Compound, Symmetry, Case, Theory, Remark, Result
Y2Ge2O7, "P2_1/c, no. 14", -, r2SCAN, -, density 4.70 g/cc; formation energy with respect to competing phases 37 meV/atom; energy of cohesion 6.05 eV per atom
MgLiH3, "C2/m, no. 12", -, r2SCAN, -, density 1.12 g/cc; formation energy with respect to competing phases 34 meV/atom; energy of cohesion 2.37 eV per atom
amorphous Sn5Se95, -, -, r2SCAN+rVV10, a learned potential made the glass, density 4.28 g/cc
Hf15Sc13N29, "Cm, no. 8", -, r2SCAN+rVV10, -, density 9.24 g/cc; formation energy with respect to competing phases 9 meV/atom; energy of cohesion 7.32 eV per atom; D(E_F) 0.19 per eV per atom
Au3W2P6, "Pmn2_1, no. 31", no spin, r2SCAN+rVV10, -, density 10.70 g/cc; energy of cohesion 4.67 eV per atom; D(E_F) 0.22 per eV per atom
Ra2Sb2Te3, "R-3m, no. 166", -, rev-vdW-DF2, -, density 5.63 g/cc; formation energy with respect to competing phases 130 meV/atom; D(E_F) 0.01 per eV per atom
AlZn2P5, "I-4, no. 82", -, LAK, -, density 3.28 g/cc; formation energy with respect to competing phases 71 meV/atom
BaSiP2, I-42d, -, r2SCAN, -, density 3.82 g/cc; formation energy with respect to competing phases 40 meV/atom; energy of cohesion 4.21 eV per atom
Sc4CaSrO8, "F-43m, no. 216", +0.75% biaxial strain in the (110) plane, HSE06, -, density 3.740 g/cc; average nearest-neighbor distance ⟨d_NN⟩ 2.152 Å; shortest Sr–X distance (X in the first shell) 2.307 Å; first-shell Sr bond distance (max.) 2.313 Å; ε_zz (z normal to the (110) plane) -0.656 %
CaHgPo2, R-3m, -, r2SCAN+rVV10, -, density 8.33 g/cc; formation energy with respect to competing phases 186 meV/atom; energy of cohesion 2.62 eV per atom; D(E_F) 0.14 per eV per atom
ScFeSe3, "Cmc2_1, no. 36", -, r2SCAN+rVV10, -, density 4.62 g/cc; formation energy with respect to competing phases 65 meV/atom; energy of cohesion 4.56 eV per atom
Lu2ZrO5, Cmcm, -, r2SCAN, -, density 7.24 g/cc; formation energy with respect to competing phases 37 meV/atom; energy of cohesion 7.36 eV per atom